| crystal | theory | result |
|---|---|---|
| Bi12SiO20 (110) [I23]/CuBSe2 (110) [I-42d] | r²SCAN+rVV10 | W_sep 0.543 J/m²; shortest nearest-neighbour distance across the interface 1.27 Å; interface dipole -1.09 eV |
| F-43m GaP(110) on Fm-3m RaF2(110), fit 3 | r²SCAN+rVV10 | W_sep 0.204 J/m²; shortest nearest-neighbour distance across the interface 3.24 Å; interface dipole 0.240 eV |
| LaMg (100) [Pm-3m]/Ru (10-10) [P6_3/mmc], lattice match 3 | r²SCAN+rVV10 | W_sep 3.73 J/m²; shortest nearest-neighbour distance across the interface 2.56 Å; Φ(LaMg) − Φ(Ru) -2.32 eV |
| Ba4Sb2O (001) [I4/mmm]/Bi2Te3 (0001) [R-3m] | r²SCAN+rVV10 | W_sep 0.44 J/m²; shortest nearest-neighbour distance across the interface 3.50 Å |